r2SCAN+rVV10 run on Fr2ScTe3 (Cmcm) finished: small-sphere absorption in water over the 400–700 nm range = 8.6 μm²/μm³, small-sphere absorption in water over the 700–1350 nm range = 13 μm²/μm³
r2SCAN+rVV10 run on Sr₂IrBiN (strontium iridium bismuth nitride) (P4/mmm) finished: small-sphere absorption in water over the 400–700 nm range = 22 μm²/μm³, small-sphere absorption in water over the 700–1350 nm range = 6.8 μm²/μm³